First-principles data

When VOF3 (space group Pc) is calculated with r2SCAN+rVV10, the F_vib including zero-point energy at 50 K is 69 meV/atom, the F_vib including zero-point energy at 100 K is 66 meV/atom, the F_vib including zero-point energy at 200 K is 55 meV/atom, the F_vib including zero-point energy at 298 K is 37 meV/atom, the F_vib including zero-point energy at 600 K is -56 meV/atom and the F_vib including zero-point energy at 1000 K is -233 meV/atom.
We ran r²SCAN on Cu₃Nb₂O₈ (space group No. 2) and found that its F_vib including zero-point energy at 50 K is 66 meV/atom, its F_vib including zero-point energy at 100 K is 64 meV/atom, its F_vib including zero-point energy at 200 K is 53 meV/atom, its F_vib including zero-point energy at 298 K is 35 meV/atom, its F_vib including zero-point energy at 600 K is -56 meV/atom and its F_vib including zero-point energy at 1000 K is -233 meV/atom.
When Sr₄AsPBr₂ (space group No. 10) is calculated with r2SCAN+rVV10, the F_vib including zero-point energy at 50 K is 22 meV/atom, the F_vib including zero-point energy at 100 K is 15 meV/atom, the F_vib including zero-point energy at 200 K is -11 meV/atom, the F_vib including zero-point energy at 298 K is -48 meV/atom, the F_vib including zero-point energy at 600 K is -208 meV/atom and the F_vib including zero-point energy at 1000 K is -479 meV/atom.
When perovskite LiEuH₃ is calculated with r²SCAN, the F_vib including zero-point energy at 50 K is 111 meV/atom, the F_vib including zero-point energy at 100 K is 109 meV/atom, the F_vib including zero-point energy at 200 K is 101 meV/atom, the F_vib including zero-point energy at 298 K is 89 meV/atom, the F_vib including zero-point energy at 600 K is 24 meV/atom and the F_vib including zero-point energy at 1000 K is -111 meV/atom.
We ran r²SCAN on dysprosium tungstate (space group No. 15) and found that its F_vib including zero-point energy at 50 K is 71 meV/atom, its F_vib including zero-point energy at 100 K is 69 meV/atom, its F_vib including zero-point energy at 200 K is 58 meV/atom, its F_vib including zero-point energy at 298 K is 40 meV/atom, its F_vib including zero-point energy at 600 K is -51 meV/atom and its F_vib including zero-point energy at 1000 K is -226 meV/atom.
When Mg₆Sn₂Ge (space group No. 71) is calculated with r²SCAN, the F_vib including zero-point energy at 50 K is 32 meV/atom, the F_vib including zero-point energy at 100 K is 29 meV/atom, the F_vib including zero-point energy at 200 K is 11 meV/atom, the F_vib including zero-point energy at 298 K is -17 meV/atom, the F_vib including zero-point energy at 600 K is -147 meV/atom and the F_vib including zero-point energy at 1000 K is -378 meV/atom.
We ran r²SCAN on K₃NaMo₂O₈ (space group No. 15) and found that its F_vib including zero-point energy at 50 K is 57 meV/atom, its F_vib including zero-point energy at 100 K is 53 meV/atom, its F_vib including zero-point energy at 200 K is 37 meV/atom, its F_vib including zero-point energy at 298 K is 12 meV/atom, its F_vib including zero-point energy at 600 K is -103 meV/atom and its F_vib including zero-point energy at 1000 K is -311 meV/atom.
We ran r²SCAN on CaTi₅O₁₁ (space group No. 62) and found that its F_vib including zero-point energy at 50 K is 71 meV/atom, its F_vib including zero-point energy at 100 K is 70 meV/atom, its F_vib including zero-point energy at 200 K is 63 meV/atom, its F_vib including zero-point energy at 298 K is 49 meV/atom, its F_vib including zero-point energy at 600 K is -31 meV/atom and its F_vib including zero-point energy at 1000 K is -190 meV/atom.
When Ba₂NdAlO₅ (space group No. 4) is calculated with r²SCAN, the F_vib including zero-point energy at 50 K is 54 meV/atom, the F_vib including zero-point energy at 100 K is 50 meV/atom, the F_vib including zero-point energy at 200 K is 35 meV/atom, the F_vib including zero-point energy at 298 K is 12 meV/atom, the F_vib including zero-point energy at 600 K is -99 meV/atom and the F_vib including zero-point energy at 1000 K is -302 meV/atom.
We ran r²SCAN on Sr4IrO6 (space group R-3c) and found that its F_vib including zero-point energy at 50 K is 50 meV/atom, its F_vib including zero-point energy at 100 K is 48 meV/atom, its F_vib including zero-point energy at 200 K is 35 meV/atom, its F_vib including zero-point energy at 298 K is 14 meV/atom, its F_vib including zero-point energy at 600 K is -90 meV/atom and its F_vib including zero-point energy at 1000 K is -286 meV/atom.
We ran r2SCAN+rVV10 on Ga2Te5 (space group Cmc21) and found that its F_vib including zero-point energy at 50 K is 20 meV/atom, its F_vib including zero-point energy at 100 K is 12 meV/atom, its F_vib including zero-point energy at 200 K is -16 meV/atom, its F_vib including zero-point energy at 298 K is -57 meV/atom, its F_vib including zero-point energy at 600 K is -224 meV/atom and its F_vib including zero-point energy at 1000 K is -507 meV/atom.
We ran r2SCAN+rVV10 on YAgTe₂ (space group No. 156) and found that its F_vib including zero-point energy at 50 K is 17 meV/atom, its F_vib including zero-point energy at 100 K is 9 meV/atom, its F_vib including zero-point energy at 200 K is -22 meV/atom, its F_vib including zero-point energy at 298 K is -65 meV/atom, its F_vib including zero-point energy at 600 K is -240 meV/atom and its F_vib including zero-point energy at 1000 K is -532 meV/atom.
We ran r2SCAN+U on Ba₂MnNbO₆ (space group No. 139) and found that its F_vib including zero-point energy at 50 K is 56 meV/atom, its F_vib including zero-point energy at 100 K is 54 meV/atom, its F_vib including zero-point energy at 200 K is 43 meV/atom, its F_vib including zero-point energy at 298 K is 24 meV/atom, its F_vib including zero-point energy at 600 K is -73 meV/atom and its F_vib including zero-point energy at 1000 K is -259 meV/atom.
When aluminum thiophosphate (space group No. 112) is calculated with r2SCAN+rVV10, the F_vib including zero-point energy at 50 K is 54 meV/atom, the F_vib including zero-point energy at 100 K is 50 meV/atom, the F_vib including zero-point energy at 200 K is 36 meV/atom, the F_vib including zero-point energy at 298 K is 13 meV/atom, the F_vib including zero-point energy at 600 K is -94 meV/atom and the F_vib including zero-point energy at 1000 K is -294 meV/atom.
We ran r²SCAN on Ba3Sc2H2O5 (space group I4/mmm) and found that its F_vib including zero-point energy at 50 K is 62 meV/atom, its F_vib including zero-point energy at 100 K is 60 meV/atom, its F_vib including zero-point energy at 200 K is 48 meV/atom, its F_vib including zero-point energy at 298 K is 28 meV/atom, its F_vib including zero-point energy at 600 K is -68 meV/atom and its F_vib including zero-point energy at 1000 K is -252 meV/atom.
When Hg₂SiTe₄ (space group No. 82) is calculated with r2SCAN+rVV10, the F_vib including zero-point energy at 50 K is 20 meV/atom, the F_vib including zero-point energy at 100 K is 12 meV/atom, the F_vib including zero-point energy at 200 K is -20 meV/atom, the F_vib including zero-point energy at 298 K is -63 meV/atom, the F_vib including zero-point energy at 600 K is -237 meV/atom and the F_vib including zero-point energy at 1000 K is -528 meV/atom.
We ran r²SCAN on L12 lanthanum tristannide (space group No. 221) and found that its F_vib including zero-point energy at 50 K is 13 meV/atom, its F_vib including zero-point energy at 100 K is 4 meV/atom, its F_vib including zero-point energy at 200 K is -31 meV/atom, its F_vib including zero-point energy at 298 K is -77 meV/atom, its F_vib including zero-point energy at 600 K is -265 meV/atom and its F_vib including zero-point energy at 1000 K is -573 meV/atom.
We ran r2SCAN+rVV10 on Cs₃SbSe₃ (space group No. 198) and found that its F_vib including zero-point energy at 50 K is 13 meV/atom, its F_vib including zero-point energy at 100 K is 2 meV/atom, its F_vib including zero-point energy at 200 K is -35 meV/atom, its F_vib including zero-point energy at 298 K is -85 meV/atom, its F_vib including zero-point energy at 600 K is -280 meV/atom and its F_vib including zero-point energy at 1000 K is -599 meV/atom.
When Mn(OH)Cl (space group No. 62) is calculated with r2SCAN+U+rVV10, the F_vib including zero-point energy at 50 K is 109 meV/atom, the F_vib including zero-point energy at 100 K is 107 meV/atom, the F_vib including zero-point energy at 200 K is 95 meV/atom, the F_vib including zero-point energy at 298 K is 75 meV/atom, the F_vib including zero-point energy at 600 K is -21 meV/atom and the F_vib including zero-point energy at 1000 K is -200 meV/atom.
We ran r²SCAN on magnesium scandium selenide spinel and found that its F_vib including zero-point energy at 50 K is 31 meV/atom, its F_vib including zero-point energy at 100 K is 27 meV/atom, its F_vib including zero-point energy at 200 K is 8 meV/atom, its F_vib including zero-point energy at 298 K is -22 meV/atom, its F_vib including zero-point energy at 600 K is -156 meV/atom and its F_vib including zero-point energy at 1000 K is -393 meV/atom.
When vanadium monosulfide (space group No. 63) is calculated with r²SCAN, the F_vib including zero-point energy at 50 K is 45 meV/atom, the F_vib including zero-point energy at 100 K is 44 meV/atom, the F_vib including zero-point energy at 200 K is 32 meV/atom, the F_vib including zero-point energy at 298 K is 12 meV/atom, the F_vib including zero-point energy at 600 K is -92 meV/atom and the F_vib including zero-point energy at 1000 K is -288 meV/atom.
We ran r2SCAN+rVV10 on Ca₂YAgSe₄ (space group No. 10) and found that its F_vib including zero-point energy at 50 K is 23 meV/atom, its F_vib including zero-point energy at 100 K is 17 meV/atom, its F_vib including zero-point energy at 200 K is -7 meV/atom, its F_vib including zero-point energy at 298 K is -44 meV/atom, its F_vib including zero-point energy at 600 K is -199 meV/atom and its F_vib including zero-point energy at 1000 K is -464 meV/atom.
When Ba2HfTe2S2 (space group I4/mmm) is calculated with r2SCAN+rVV10, the F_vib including zero-point energy at 50 K is 23 meV/atom, the F_vib including zero-point energy at 100 K is 16 meV/atom, the F_vib including zero-point energy at 200 K is -11 meV/atom, the F_vib including zero-point energy at 298 K is -49 meV/atom, the F_vib including zero-point energy at 600 K is -211 meV/atom and the F_vib including zero-point energy at 1000 K is -484 meV/atom.
When In₂Sn₃S₇ (space group No. 11) is calculated with r²SCAN, the F_vib including zero-point energy at 50 K is 31 meV/atom, the F_vib including zero-point energy at 100 K is 26 meV/atom, the F_vib including zero-point energy at 200 K is 5 meV/atom, the F_vib including zero-point energy at 298 K is -27 meV/atom, the F_vib including zero-point energy at 600 K is -167 meV/atom and the F_vib including zero-point energy at 1000 K is -411 meV/atom.
We ran r²SCAN on CsC₂N₅ (space group No. 15) and found that its F_vib including zero-point energy at 50 K is 115 meV/atom, its F_vib including zero-point energy at 100 K is 111 meV/atom, its F_vib including zero-point energy at 200 K is 96 meV/atom, its F_vib including zero-point energy at 298 K is 76 meV/atom, its F_vib including zero-point energy at 600 K is -16 meV/atom and its F_vib including zero-point energy at 1000 K is -185 meV/atom.
We ran r²SCAN on Mg₃PtO₂(BO₃)₂ (space group No. 12) and found that its F_vib including zero-point energy at 50 K is 95 meV/atom, its F_vib including zero-point energy at 100 K is 95 meV/atom, its F_vib including zero-point energy at 200 K is 90 meV/atom, its F_vib including zero-point energy at 298 K is 79 meV/atom, its F_vib including zero-point energy at 600 K is 15 meV/atom and its F_vib including zero-point energy at 1000 K is -120 meV/atom.
We ran r²SCAN on NbSiO₄ (space group No. 141) and found that its F_vib including zero-point energy at 50 K is 90 meV/atom, its F_vib including zero-point energy at 100 K is 89 meV/atom, its F_vib including zero-point energy at 200 K is 83 meV/atom, its F_vib including zero-point energy at 298 K is 72 meV/atom, its F_vib including zero-point energy at 600 K is 5 meV/atom and its F_vib including zero-point energy at 1000 K is -136 meV/atom.
We ran r2SCAN+rVV10 on holmium(III) selenide (space group No. 70) and found that its F_vib including zero-point energy at 50 K is 23 meV/atom, its F_vib including zero-point energy at 100 K is 17 meV/atom, its F_vib including zero-point energy at 200 K is -7 meV/atom, its F_vib including zero-point energy at 298 K is -43 meV/atom, its F_vib including zero-point energy at 600 K is -196 meV/atom and its F_vib including zero-point energy at 1000 K is -460 meV/atom.
When famatinite (Cu₃SbS₄) is calculated with r²SCAN, the F_vib including zero-point energy at 50 K is 34 meV/atom, the F_vib including zero-point energy at 100 K is 30 meV/atom, the F_vib including zero-point energy at 200 K is 11 meV/atom, the F_vib including zero-point energy at 298 K is -19 meV/atom, the F_vib including zero-point energy at 600 K is -151 meV/atom and the F_vib including zero-point energy at 1000 K is -386 meV/atom.
We ran r2SCAN+rVV10 on C6H6ClNO2 (space group P21/m) and found that its F_vib including zero-point energy at 50 K is 200 meV/atom, its F_vib including zero-point energy at 100 K is 198 meV/atom, its F_vib including zero-point energy at 200 K is 191 meV/atom, its F_vib including zero-point energy at 298 K is 181 meV/atom, its F_vib including zero-point energy at 600 K is 128 meV/atom and its F_vib including zero-point energy at 1000 K is 21 meV/atom.
When C₆ON₂S₄F (space group No. 36) is calculated with r2SCAN+rVV10, the F_vib including zero-point energy at 50 K is 111 meV/atom, the F_vib including zero-point energy at 100 K is 109 meV/atom, the F_vib including zero-point energy at 200 K is 101 meV/atom, the F_vib including zero-point energy at 298 K is 86 meV/atom, the F_vib including zero-point energy at 600 K is 15 meV/atom and the F_vib including zero-point energy at 1000 K is -128 meV/atom.
We ran r2SCAN+U on MnFeTi₂O₆ (space group No. 1) and found that its F_vib including zero-point energy at 50 K is 67 meV/atom, its F_vib including zero-point energy at 100 K is 66 meV/atom, its F_vib including zero-point energy at 200 K is 58 meV/atom, its F_vib including zero-point energy at 298 K is 44 meV/atom, its F_vib including zero-point energy at 600 K is -38 meV/atom and its F_vib including zero-point energy at 1000 K is -201 meV/atom.